We ran DFT-PBEsol on Pb2HgZn2Te5 (R3m) and found that its unit-cell volume (hexagonal axes, 30 atoms) is 1058 Å³.